First-principles data

| crystal | symmetry | theory | result |
|---|---|---|---|
| Bi₃Cu₄Ni₄Sb | Fm3̄m, no. 225 | r2SCAN+rVV10 | cell volume 1572 Å³; number of atoms in the cell 96 |
| HgCdSSe | P3m1, no. 156 | r2SCAN+rVV10 | unit cell volume 108.6 Å³; number of formula units Z 1; volume per atom 27.16 Å³ |
| Sc₂O₃ | P3̄m1, no. 164 | DFT-PBEsol | unit cell volume 54.02 Å³; number of atoms in the cell 5; volume per atom 10.80 Å³ |
| InBNP | P3m1, no. 156 | PBE+D3 | unit cell volume 55.83 Å³; number of atoms in the cell 4; volume per atom 13.96 Å³ |